{"formula": "Rb₂NaRhF₆", "sg": "Fm3̄m", "xc": "r2SCAN+D3(BJ)", "volume of the unit cell [Å³]": 597.7, "number of atoms in the cell": 40}
{"formula": "TiV₆Mo₅", "sg": "P3m1", "xc": "r²SCAN", "volume of the unit cell [Å³]": 174.4, "number of atoms in the cell": 12}
{"formula": "Ba₂Ca₂SbBiS", "sg": "I4mm", "xc": "HSE06", "cell volume V (Z = 2) [Å³]": 503.0}
{"formula": "Ru₇Si₄", "sg": "P6̄m2", "xc": "WC", "unit-cell volume [Å³]": 155.2, "number of atoms in the cell": 11}
{"formula": "Li₂Fe₃NbO₈", "sg": "Cc", "xc": "r2SCAN+U", "cell volume (56 atoms) [Å³]": 591.9, "volume per atom [Å³]": 10.57}
{"formula": "UCo₂Ge₂", "sg": "I4/mmm", "xc": "LDA", "conventional cell volume (Z = 2) [Å³]": 148.3}
{"formula": "Zr₄AlIn", "sg": "Pmma", "xc": "r²SCAN", "unit cell volume [Å³]": 257.8, "number of atoms in the cell": 12}
{"formula": "TiNi₂Au", "sg": "P4/mmm", "xc": "GGA-PBEsol", "volume of the unit cell [Å³]": 52.23, "number of formula units Z": 1}
{"formula": "YAgAs", "sg": "P6₃/mmc", "xc": "TM", "unit cell volume [Å³]": 122.7, "number of atoms in the cell": 6, "volume per atom [Å³]": 20.45}
{"formula": "CdZnS₂", "sg": "P3m1", "xc": "PET-OMAD-S (machine-learned potential)", "cell volume V [Å³]": 87.60, "number of formula units Z": 1}
{"formula": "Pd₂AuInSn", "sg": "P3m1", "xc": "MACE-MPA-0 (machine-learned potential)", "unit-cell volume [Å³]": 100.2, "number of atoms in the cell": 5}
{"formula": "KGaOTe", "sg": "Pmm2", "xc": "GGA-PBEsol", "volume of the conventional unit cell [Å³]": 101.1, "number of atoms in the cell": 4}
{"formula": "CdHgZn₂Te₄", "sg": "Pm", "xc": "GGA-PBEsol", "cell volume [Å³]": 247.8, "number of formula units Z": 1}
{"formula": "Au₃Mg", "sg": "Pm3̄m", "xc": "GGA-PBE", "cell volume [Å³]": 71.09, "number of formula units Z": 1}
{"formula": "Ca2TiO4", "sg": "Fd-3m", "xc": "r²SCAN", "conventional cell volume [Å³]": 751.0, "number of atoms in the cell": 56}
{"formula": "BaCu₂Al", "sg": "R3̄m", "xc": "PET-MAD-S 1.6 (machine-learned potential)", "unit cell volume (hexagonal axes) [Å³]": 277.3, "number of atoms in the cell": 12}